Computed values

PdRh3Zr4 (Pm) by r2SCAN → mean Bader charge (Zr) 1.59 e, mean Bader charge (Rh) -1.63 e, mean Bader charge (Pd) -1.46 e
BaCa2S3 (P-3m1), holes by HSE06 + spin-orbit coupling → Seebeck coefficient at 300 K (doping 1e+18 per cm³) 478 μV/K, Seebeck coefficient at 300 K (doping 1e+19 per cm³) 288 μV/K, Seebeck coefficient at 300 K (doping 1e+20 per cm³) 142 μV/K
C2TiV2 (R-3m) by BEEF-vdW → energy of formation -0.65 eV per atom
LiAsN2 (I-42d) by vdW-DF-cx → lowest optical phonon at the zone centre (negative if imaginary) 273.6 cm⁻¹